First-principles data

Lu2AlSi2 (Immm) / HSEsol / calculated band gap 0.00 eV